| formula | space group | system | functional | remark | result |
|---|---|---|---|---|---|
| monoclinic OScSr | No. 10 | - | r²SCAN | - | net magnetic moment 0.06 μB/atom |
| zinc-blende OZn | - | neutral oxygen vacancy (V_O), O-rich | r²SCAN | - | unrelaxed formation energy 4.43 eV; change of net moment 0.0 μB |
| tetragonal AlBaPt2Zn | No. 119 | - | r²SCAN | - | unscreened plasma energy of free electrons 5.09 eV; least unscreened plasma energy over polarisations 4.63 eV; lowest plasmon 12.05 eV; plasmonic quality −ε1/ε2 at 633 nm 0.69; sunlight absorbed by an opaque piece 37 %; daylight through a 10 nm film 36 % |
| Sc2Cu3In2 | R-3m | - | PBEsol | - | elastic constant C33 112.7 GPa; elastic constant C44 20.34 GPa; Poisson's ratio (Hill average) 0.367; longitudinal speed of sound in a polycrystal 4.174 km/s; transverse speed of sound in a polycrystal 1.914 km/s; elastic Debye temperature 245.6 K |
| BaSrSiO4 | P212121 | - | r²SCAN | - | rms displacement at 298 K (Si, a) 0.069 Å; rms displacement at 298 K (Si, b) 0.068 Å; rms displacement at 298 K (Si, c) 0.068 Å; rms displacement at 298 K (O, a) 0.102 Å; rms displacement at 298 K (O, b) 0.099 Å; rms displacement at 298 K (O, c) 0.101 Å |
| molybdomenite (O3PbSe) | - | (001) slab | r²SCAN+rVV10 | - | surface energy 0.32 J/m2 |
| monoclinic ordered PdNiSn0.5Ge0.5 | No. 12 | - | rVV10 | - | density of states within about 0.4 eV of the Fermi level 0.280 states/eV per atom |
| Zn4InGaO7 | P63/mmc | - | PET-OMat-S (machine-learned potential) | - | volume 12.3 Å³/atom |
| 1L-h-BN supported on Rh(110) | - | - | r²SCAN+rVV10 with HSE06 band edges | - | electron barrier 2.322 eV; hole barrier 3.299 eV |
| monoclinic Li5Ni5O12Sn2 | No. 5 | - | r²SCAN+U | - | electron density of states mass 8.1 m_e; effective density of conduction states at 300 K 5.7e+20 per cm³; distance to the next conduction band of its spin 1.87 eV; hole mass 9.7 m_e; hole density of states mass 9.7 m_e; effective density of valence states at 300 K 7.6e+20 per cm³ |
| trigonal Cl6GaPaRb | No. 163 | - | r²SCAN+rVV10 | - | magnetisation 0.040 T |
| Y3ScO6 | R-3 | Zr on Y's site, in the growth that favours it most | r²SCAN with HSE06 band edges | further charges may be stable | formation energy with Fermi level in mid gap -1.17 eV |
| ZnInAlS4 | I-4 | - | PET-OMat-S (machine-learned potential) | - | volume 23.3 Å³/atom |
| tetragonal GaIr2Sc | No. 123 | - | r²SCAN | - | electrons per atom (filled shells, Ga 4p) 2.4; band centre from the Fermi level (filled shells, Ga 4p) -4.17 eV |
| monoclinic MnSe4Ti | No. 10 | - | MVS | - | net magnetic moment 0.51 μB/atom |
| Hf2RhGe | P21/m | - | r²SCAN | - | states at the Fermi level 0.74 per eV per atom |